Calculated properties

chalcopyrite CuFeS2 | r²SCAN and HSE06 | elastic stiffness C11: 110 GPa | elastic stiffness C12: 71.1 GPa | elastic stiffness C13: 71.6 GPa | elastic stiffness C33: 105 GPa | elastic stiffness C44: 34.6 GPa | elastic stiffness C66: 34.8 GPa
TmHg3 (space group P6_3/mmc) | r²SCAN | elastic stiffness C11: 89.5 GPa | elastic stiffness C12: 68.4 GPa | elastic stiffness C13: 54.9 GPa | elastic stiffness C33: 120 GPa | elastic stiffness C44: 20.4 GPa
CoPtTeO6 (space group P4_2nm) | r²SCAN+U | elastic stiffness C11: 250 GPa | elastic stiffness C12: 199 GPa | elastic stiffness C13: 144 GPa | elastic stiffness C33: 453 GPa | elastic stiffness C44: 95.3 GPa | elastic stiffness C66: 194 GPa
MgSnAsP (space group Cc) | r²SCAN+rVV10 and r²SCAN | elastic stiffness C46: -0.4 GPa
BeAs2 (space group C2/c) | r²SCAN | elastic stiffness C44: 70.2 GPa | elastic stiffness C55: 70.1 GPa | elastic stiffness C66: 71.1 GPa | elastic stiffness C15: 0.1 GPa | elastic stiffness C25: -0.1 GPa | elastic stiffness C35: -0.1 GPa
TbCuAl (space group P-62m) | r²SCAN | elastic stiffness C11: 135 GPa | elastic stiffness C12: 53.8 GPa | elastic stiffness C13: 74.1 GPa | elastic stiffness C33: 120 GPa | elastic stiffness C44: 63.8 GPa
La2Rh3IrGe4 (space group P-4m2) | r²SCAN | elastic stiffness C11: 230 GPa | elastic stiffness C12: 98.8 GPa | elastic stiffness C13: 89.6 GPa | elastic stiffness C33: 167 GPa | elastic stiffness C44: 83.2 GPa | elastic stiffness C66: 100 GPa
double perovskite Eu2HoTaO6 | r²SCAN | elastic stiffness C46: 6.4 GPa
HgZn2O3 (space group Fdd2) | r²SCAN | elastic stiffness C11: 161 GPa | elastic stiffness C12: 99.9 GPa | elastic stiffness C13: 114 GPa | elastic stiffness C22: 177 GPa | elastic stiffness C23: 121 GPa | elastic stiffness C33: 136 GPa
PrP2 (space group P2_1/c) | r²SCAN | elastic stiffness C44: 52.0 GPa | elastic stiffness C55: 58.5 GPa | elastic stiffness C66: 51.6 GPa | elastic stiffness C15: -2.8 GPa | elastic stiffness C25: -8.2 GPa | elastic stiffness C35: 13.6 GPa
W5Cr (space group Cmmm) | r²SCAN | elastic stiffness C44: 142 GPa | elastic stiffness C55: 144 GPa | elastic stiffness C66: 169 GPa
Cu3Cr4(PO4)6 (space group P-1) | r²SCAN+U | elastic stiffness C45: -3.0 GPa | elastic stiffness C46: 0.2 GPa | elastic stiffness C56: 7.1 GPa